First-principles data

At the TM level, a freestanding sheet of monoclinic cadmium manganese bromide CdMn₂Br₆ (C2/m, No. 12) (1 ML) shows a surface electron affinity of 4.12 eV.

According to DFT-HSE06, monoclinic strontium aluminum oxide SrAl₄O₇ (110) (C2/c, No. 15) (outermost layer AlO, subsurface O, from the bulk band edges) has a surface electron affinity of 1.24 eV.

At the DFT-HSE06 level, orthorhombic cesium telluride Cs₂Te₂ (110) (Pbam, No. 55) (outermost layer Cs, subsurface Te, from the bulk band edges) shows a surface electron affinity of 0.87 eV.

According to DFT-r2SCAN, orthorhombic PrSiP₃ (100) (Pna2₁, No. 33) (outermost layer 2 P, subsurface Si, from the bulk band edges) (remark: 4f levels left out) has a surface electron affinity of 4.21 eV.

At the DFT-HSE06 level, the (01-12) surface of B6As (R-3m) (ending in 3 B over As, from the bulk band edges) shows a surface electron affinity of 3.05 eV.

According to DFT-HSE06, rhombohedral bismuth indium selenide BiInSe₂ (011̄2) (R3m, No. 160) (outermost layer half a layer of In, subsurface Se, from the bulk band edges) has a surface electron affinity of 3.74 eV.

At the DFT-r2SCAN level, the (010) surface of Gd3BiO7 (P-1) (ending in 3 O over Gd, from the bulk band edges) shows a surface electron affinity of 4.18 eV.

According to DFT-HSE06, triclinic C₈H₉CoNO₆ (010) (P1̄, No. 2) (outermost layer H, subsurface H, O and H, from the bulk band edges) has a surface electron affinity of 2.11 eV.

According to r2SCAN+rVV10, orthorhombic C₈H₆Br₂CdN₄ (001) (Cmcm, No. 63) (outermost layer Br, subsurface CdC₈N₄H₆, from the bulk band edges) has a surface electron affinity of 5.16 eV.

According to DFT-HSE06, tetragonal AlCrSbO₆ (110) (P4₂nm, No. 102) (outermost layer 3 O, subsurface Al₂Cr₂Sb₂O₆, from the bulk band edges) has a surface electron affinity of 6.00 eV.

According to DFT-r2SCAN, the (001) surface of AgPtAsS2 (Cmc21) (ending in S over S and AgPt, from the bulk band edges) has a surface electron affinity of 5.56 eV.

According to r2SCAN+rVV10, orthorhombic strontium gallium selenide SrGa₂Se₄ (011) (Cccm, No. 66) (outermost layer 2 Se, subsurface Ga, from the bulk band edges) has a surface electron affinity of 4.06 eV.

According to DFT-r2SCAN, orthorhombic CdHg₂S₂Se (010) (Cmc2₁, No. 36) (3.6 Å thick film) has a surface electron affinity of 4.17 eV.

According to DFT-r2SCAN, beta-Cu₂P₂O₇ (001) (outermost layer half a layer of Cu, subsurface 2 O, from the bulk band edges) has a surface electron affinity of 5.45 eV.

At the DFT-HSE06 level, tetragonal Ag₂HgGeS₄ (001) (I4̄2m, No. 121) (outermost layer half a layer of Ag, subsurface 2 S, from the bulk band edges) shows a surface electron affinity of 4.43 eV.

According to HSE06+D3, a freestanding sheet of monoclinic As₂O₃ (C2, No. 5) (2-layer stack) has a surface electron affinity of 1.64 eV.

According to HISS+SOC, the (11-20) surface of ScAgTe2 (R3m) (8.4 Å film) has a surface electron affinity of 3.88 eV.

At the DFT-r2SCAN level, orthorhombic Eu(BH₄)₂ (001) (Pbcn, No. 60) (outermost layer H, subsurface H, from the bulk band edges) shows a surface electron affinity of 2.54 eV.

According to DFT-HSE06, trigonal calcium magnesium arsenide CaMg₅As₄ (101̄0) (P3̄m1, No. 164) (outermost layer half a layer of CaMg, subsurface Mg₂As₂, from the bulk band edges) has a surface electron affinity of 1.91 eV.

At the DFT-HSE06 level, cubic magnesium oxide MgO₂ (100) (Pa3̄, No. 205) (outermost layer O, subsurface Mg, from the bulk band edges) shows a surface electron affinity of 0.72 eV.

At the DFT-r2SCAN level, orthorhombic ScAsSe (001) (Pnma, No. 62) (4.5 Å thick film) shows a surface electron affinity of 5.13 eV.

At the DFT-r2SCAN level, rhombohedral silver copper oxide Ag₃CuO₂ (022̄1) (R3̄m, No. 166) (outermost layer O, subsurface Ag₃Cu, from the bulk band edges) shows a surface electron affinity of 4.89 eV.

At the DFT-HSE06 level, hexagonal BaAl₂O₄ (0001) (P6₃, No. 173) (outermost layer Ba₃O₃, subsurface BaO, from the bulk band edges) shows a surface electron affinity of -0.10 eV.

At the DFT-PBEsol level, trigonal barium titanium selenide BaTiSe₃ (112̄0) (P3m1, No. 156) (6.8 Å thick film) shows a surface electron affinity of 3.67 eV.